Simulation summary

r2SCAN run on H6 Li1 Rh1 Sc1 (F4̄3m), spin-orbit: if heavy finished: Allen-Dynes logarithmic average frequency ωln (r2SCAN, any SOC correction included) = 45.9 meV, clean-limit London penetration depth (r2SCAN, with any spin-orbit correction) = 78 nm, r2SCAN superconducting coherence length in the clean limit, including any spin-orbit correction = 167 nm, relative spread of the superconducting gap over the Fermi surface (r2SCAN, with any SOC correction) = 25 %, λ × mean-squared phonon energy from r2SCAN (SOC correction included, if any) = 3729 meV²